According to r2SCAN, Co2Ni2Pt [I4/mmm] has a unit-cell volume of 117.8 Å³ and a number of formula units Z of 2. At the r2SCAN level, NiAs-type MnSb [P63/mmc] shows a conventional cell volume of 86.44 Å³ and a number of atoms in the cell of 4. According to r2SCAN, PTa [P-6m2, no. 187] has a conventional cell volume of 31.62 Å³ and a number of formula units Z of 1. At the r2SCAN level, wurtzite CdS [P63mc] shows a conventional cell volume of 101.6 Å³ and a number of formula units Z of 2. At the MACE-MPA-0 (machine-learned potential) level, Ag4CSSr [P-6m2, no. 187] shows a volume of the unit cell of 151.0 Å³, a number of formula units Z of 1 and a volume per atom of 21.57 Å³. According to LDA, AgPdPtSi [P4mm, no. 99] has a unit cell volume (Z = 1) of 57.25 Å³. At the PBEsol level, AsCsLa [Imm2, no. 44] shows a unit cell volume (12 atoms) of 409.4 Å³. At the r2SCAN level, CaNaNbO4 [Cmcm, no. 63] shows a cell volume of 421.4 Å³ and a number of atoms in the cell of 28. At the PBEsol level, AlGa2La3Y3Zn3 [Imm2, no. 44] shows a unit-cell volume (24 atoms) of 574.8 Å³ and a volume per atom of 23.95 Å³. At the PET-OMAD-S+D3(BJ) (machine-learned potential) level, SbSeTe [P-1, no. 2] (remark: doubtful) shows a unit cell volume of 158.3 Å³, a number of atoms in the cell of 6 and a volume per atom of 26.39 Å³. At the PBE level, NbWO5 [I4mm] shows a unit cell volume of 261.0 Å³ and a number of atoms in the cell of 14. According to r2SCAN, Ba2GaZn2 [C2/m, no. 12] has a unit cell volume (Z = 4) of 588.6 Å³. According to r2SCAN, at 300 K with vibrations, chalcopyrite CuGaSe2 has a cell volume V of 352.6 Å³, a number of formula units Z of 4 and a volume per atom of 22.04 Å³. At the r2SCAN level, Ni4PdPt [C2/m, no. 12] shows a conventional cell volume (12 atoms) of 146.8 Å³. According to rSCAN, TaGe [F-43m] has a volume of the conventional unit cell (Z = 4) of 197.1 Å³ and a volume per atom of 24.64 Å³. According to revPBE, La2AuAgSb4 [P-4m2] has a volume of the conventional unit cell of 220.7 Å³ and a number of formula units Z of 1. According to HSE06, Cl5Cs2OTa [I4mm, no. 107] has a unit cell volume (Z = 2) of 571.6 Å³ and a volume per atom of 31.76 Å³. According to PET-OMat-S (machine-learned potential), CuAu-ordered AlAs2Ga has a unit cell volume of 94.70 Å³ and a number of formula units Z of 1. According to Stillinger-Weber (force field), Cd4HgSe5 [P3m1, no. 156] has a unit-cell volume of 555.5 Å³, a number of formula units Z of 2 and a volume per atom of 27.77 Å³. According to r2SCAN, Be2Fe6Nb4Y [P6/mmm, no. 191] has a conventional cell volume of 183.3 Å³ and a number of formula units Z of 1. According to r2SCAN, As2S3 [P4132, no. 213] has a unit-cell volume of 872.0 Å³ and a number of formula units Z of 4. At the HSEsol level, IrRhW2 [P4/mmm, no. 123] shows a cell volume V (Z = 1) of 57.31 Å³ and a volume per atom of 14.33 Å³. According to r2SCAN, Fr2CdTe2 [Ibam] has a unit cell volume of 966.1 Å³ and a number of formula units Z of 4. At the r2SCAN level, Ca2La2CuAgO8 [Amm2] shows a unit cell volume of 372.5 Å³, a number of atoms in the cell of 28 and a volume per atom of 13.30 Å³.